{"formula": "magnesium manganese titanium oxide (Mg2MnTiO6)", "sg": "R3", "xc": "PBE", "volume of the unit cell (hexagonal axes) [Å³]": 305.7, "number of atoms in the cell": 30, "volume per atom [Å³]": 10.19}
{"formula": "Mo-Mn compound MoMn3", "sg": "Cmcm", "xc": "PBEsol", "cell volume V [Å³]": 191.0, "number of atoms in the cell": 16, "volume per atom [Å³]": 11.94}
{"formula": "ArAs2", "sg": "P-3m1", "xc": "r2SCAN+rVV10", "cell volume [Å³]": 89.79, "number of atoms in the cell": 3, "volume per atom [Å³]": 29.93}
{"formula": "Hg2SiTe4", "sg": "I-42m", "xc": "r2SCAN+D4", "unit cell volume (14 atoms) [Å³]": 475.8}
{"formula": "CsAlAsH", "sg": "P3m1", "xc": "PET-MAD-S 1.6 (machine-learned potential)", "cell volume V (4 atoms) [Å³]": 98.32, "volume per atom [Å³]": 24.58}
{"formula": "Ir-Rh-Zn-Sn compound IrRhZnSn", "sg": "F-43m", "xc": "PBEsol", "cell volume V [Å³]": 239.3, "number of atoms in the cell": 16}
{"formula": "magnesium zinc oxide (MgZnO2)", "sg": "P-6m2", "xc": "PET-MAD-S 1.6 (machine-learned potential)", "volume of the unit cell [Å³]": 44.56, "number of formula units Z": 1}
{"formula": "strontium calcium cobalt phosphide (SrCaCo4P4)", "sg": "P4/mmm", "xc": "r2SCAN", "unit cell volume [Å³]": 153.7, "number of formula units Z": 1}